First-principles data

Fe3Al (space group Fm-3m) / r2SCAN meta-GGA / log moment slope with log volume: 0.75 / hydrostatic bulk modulus: 150 GPa; vs experiment: bulk modulus 136 GPa (298 K, isothermal)
Rh2Pt3 (space group I4/mmm, No. 139) / r2SCAN meta-GGA / log moment slope with log volume: 4.39 / hydrostatic bulk modulus: 261 GPa
Hf3Ti2Al3 (space group P63/mcm, No. 193) / r2SCAN meta-GGA / log moment slope with log volume: 0.73 / hydrostatic bulk modulus: 119 GPa
MnRhAsO6 (space group P-31c, No. 163) / r2SCAN+U / log moment slope with log volume: 1.98 / hydrostatic bulk modulus: 85.9 GPa
Zr2CoNi (space group Amm2, No. 38) / r2SCAN meta-GGA / log moment slope with log volume: 3.95 / hydrostatic bulk modulus: 137 GPa
Ba2Ni2Ga (space group R-3m, No. 166) / r2SCAN+rVV10 / log moment slope with log volume: -2.19 / hydrostatic bulk modulus: 24.9 GPa
YNb2O6 (space group C2/m, No. 12) / r2SCAN meta-GGA / log moment slope with log volume: 0.16 / hydrostatic bulk modulus: 132 GPa
ScZrCo (space group Cm, No. 8) / r2SCAN meta-GGA / log moment slope with log volume: 2.34 / hydrostatic bulk modulus: 87.7 GPa
Co3Ge (space group Cmcm) / r2SCAN meta-GGA / log moment slope with log volume: 1.33 / hydrostatic bulk modulus: 188 GPa
CePS (space group Pnma, No. 62) / r2SCAN meta-GGA / log moment slope with log volume: 0.36 / hydrostatic bulk modulus: 66.3 GPa
Co3Ni5 (space group P2/m, No. 10) / r2SCAN meta-GGA / log moment slope with log volume: 0.50 / hydrostatic bulk modulus: 219 GPa
DyMnSi (space group Pnma, No. 62) / r2SCAN meta-GGA (remark: 4f moments left out) / log moment slope with log volume: 0.69 / hydrostatic bulk modulus: 84.8 GPa
Cr4SnSe8 (space group R-3m, No. 166) / r2SCAN meta-GGA / log moment slope with log volume: 0.23 / hydrostatic bulk modulus: 38.9 GPa
La21Mn8Si7C12 (space group Fm-3m) / r2SCAN meta-GGA / log moment slope with log volume: 1.19 / hydrostatic bulk modulus: 66.4 GPa
Sc4In5Ga2 (space group P2/m) / r2SCAN meta-GGA / log moment slope with log volume: -3.87 / hydrostatic bulk modulus: 72.4 GPa
ScMn2C2 (space group Fddd, No. 70) / r2SCAN meta-GGA / log moment slope with log volume: 2.98 / hydrostatic bulk modulus: 204 GPa
Zr3Cr2Ga6 (space group Pmmn) / r2SCAN meta-GGA / log moment slope with log volume: 1.02 / hydrostatic bulk modulus: 107 GPa
LaCo5P3 (space group Cmcm, No. 63) / r2SCAN meta-GGA / log moment slope with log volume: 3.64 / hydrostatic bulk modulus: 173 GPa